Simulation summary

Y$_{2}$CaSe$_{2}$S$_{2}$ (space group Pnma), (001) face by r2SCAN+rVV10 → surface ionization energy 6.1 eV
Ba$_{2}$Se$_{3}$ (space group I4$_{1}$md), (110) face, 6.4 Å film by GGA-PBEsol → surface ionization energy 4.1 eV
Pt$_{2}$MgBaO$_{6}$ (space group Cmcm), (001) face by r²SCAN → surface ionization energy 2.4 eV
Sc$_{2}$GeTe$_{4}$ (space group C2/m), (40$\bar{1}$) face, terminated by a half layer of Ge over Te, from the bulk band edges by r2SCAN+rVV10 → surface ionization energy 4.9 eV